First-principles data

r²SCAN+rVV10 gives C14H10ClN3Pt (C2/c) an energy above the hull (EAH) of 236 meV/atom, an atomization energy per atom of 5.29 eV per atom, a mass density of 2.48 g/cm^3 and a SOC-corrected formation energy of -0.010 eV per atom.